Simulation summary

formula  symmetry  method  visible light transmittance of a 10 nm metal film (DMFT) [%]  paramagnetic gap from the DMFT optics calculation [eV]  ∫σ_DMFT(ω)dω/∫σ_band(ω)dω for ħω below 0.5 eV [%]  DMFT absorption coefficient at 5000 nm [per μm]  DMFT-calculated reflectivity R at λ = 5000 nm [%]  solar absorptance α_s of a planar surface (DMFT) [%]  experiment
filled skutterudite LaFe4As12  -  r2SCAN+DMFT at 600 K with no U on the anions and a fixed double counting  16  0.0  81  12.9  68  48.4  band gap = 0 eV (a metal, no gap)
Ti3V2Mn3  Immm  r2SCAN+DMFT at 600 K with a fixed double counting  12  0.0  90  41.1  91  38.1  -